Calculated properties

Calculations on orthorhombic AgRhBa2 [Amm2] with r2SCAN yield a magnetic moment of 0.00 μB per formula unit.
Calculations on tetragonal CuCdO2 [I-42d] with PBEsol+SOC (remark: another spin order may be lower) yield a magnetic moment per formula unit of 0.91 μB.
With PBE+U, we obtain for ilmenite (TiFeO3) (remark: in its own antiferromagnetic order) a total spin moment of 0.00 μB per formula unit.
With r2SCAN+rVV10, we obtain for monoclinic Ru8K5P9 [C2/m] a magnetic moment of 0.00 μB per formula unit.
With r2SCAN+rVV10, we obtain for B2 ZnY a total magnetic moment of 0.00 μB per formula unit.
Calculations on Na9O3(PO4) [I4/m] with r2SCAN yield a magnetic moment of 0.00 μB/formula unit.
With r2SCAN+D4, we obtain for HgCr2S4 [Fd-3m] a net moment per formula unit of 6.00 μB.
With r2SCAN, we obtain for hexagonal Sn3Zr2Sc3 [P63/mcm] a total spin moment of 0.00 μB/formula unit.
With r2SCAN, we obtain for CaPt2Al3 [C2/m] a magnetic moment per formula unit of 0.00 μB.
Calculations on stannite SnMgCu2S4 with r2SCAN+rVV10 yield a net magnetic moment of 0.00 μB/formula unit.
Calculations on trigonal Tl2Hf2B [P-3m1] with r2SCAN yield a total magnetic moment per formula unit of 0.00 μB.
With LAK, we obtain for tetragonal CoFeSr2O6 [P4/mmm] a net magnetic moment of 6.36 μB/formula unit.
Calculations on tetragonal CuScSb2 [P4/nmm] with r2SCAN+rVV10 yield a total spin moment per formula unit of 0.00 μB.
Calculations on BaScIrO6 [P312] with r2SCAN (remark: other calculations of this phase find no net moment) yield a net magnetic moment of 2.00 μB per formula unit.
Calculations on orthorhombic ZnSrSb2 [Imm2] with r2SCAN yield a magnetic moment per formula unit of 0.00 μB.
Calculations on rhombohedral Ni3MgF8 [R-3m] with r2SCAN+rVV10 yield a total spin moment of 6.0 μB per formula unit.